Simulation summary

formula & symmetry & method & median phonon energy weighted by contribution to the resistivity at 77 K [meV] \\
\hline
ytterbium zinc antimonide YbZn$_{2}$Sb$_{2}$ & P$\bar{3}$m1, No. 164 & r2SCAN meta-GGA & 5.2 \\
Ti5As3 & Pnma & DFT (PBEsol) & 14 \\
hafnium zirconium nitride HfZr$_{2}$N & Cmc2$_{1}$, No. 36 & r2SCAN meta-GGA & 17 \\
Zr-Pt-Cu-Al compound Zr$_{3}$PtCu$_{2}$Al$_{3}$ & P$\bar{6}$2m, No. 189 & PBEsol + spin-orbit coupling & 17 \\
L12 ZnPt$_{3}$ & - & r2SCAN meta-GGA & 11 \\